Calculated properties

r²SCAN predicts that Sr2ScRuO6 (space group P21/m) has a magnetic moment of 0.00 Bohr magnetons per atom.
r2SCAN+rVV10 predicts that ThGeSe (space group I4/mmm) has a magnetic moment of 0.00 Bohr magnetons per atom.
r²SCAN gives Li2Cd2Al (space group R-3m) a magnetic moment of 0.00 Bohr magnetons per atom.
r2SCAN+rVV10 predicts that strontium iodate (space group Aea2) has a magnetic moment of 0.00 Bohr magnetons per atom.
r2SCAN+rVV10 gives zinc-blende BePo (space group F-43m) a magnetic moment of 0.00 Bohr magnetons per atom.
GGA-PBE gives Rh3CuGa2 (space group P-3m1) a magnetic moment of 0.00 Bohr magnetons per atom.
r2SCAN+D4 predicts that ordered HgBr0.5Cl0.5 (space group I4mm) has a magnetic moment of 0.00 Bohr magnetons per atom.
r²SCAN gives AgCuS (space group P4/nmm) a magnetic moment of 0.00 Bohr magnetons per atom.
r²SCAN gives Cs3H(SH)2 (space group Amm2) a magnetic moment of 0.00 Bohr magnetons per atom.
r2SCAN+U gives FeMo2O7 (space group P-1) a magnetic moment of 0.40 Bohr magnetons per atom.
GGA-PBE predicts that LuSc(BO3)2 (space group R-3) has a magnetic moment of 0.00 Bohr magnetons per atom.
GGA-PBE gives FeMoO4 (space group F-43m) a magnetic moment of 0.67 Bohr magnetons per atom.
GGA-PBEsol gives LiAgAu2 (space group P4/mmm) a magnetic moment of 0.00 Bohr magnetons per atom.
r2SCAN+rVV10 gives LiCrS2 (space group Fd-3m) a magnetic moment of 0.75 Bohr magnetons per atom.
r2SCAN+rVV10 gives monoclinic Cu2SiS3 (space group Cc) a magnetic moment of 0.00 Bohr magnetons per atom.
r²SCAN predicts that RuCu2AlSi (space group Cmcm) has a magnetic moment of 0.00 Bohr magnetons per atom.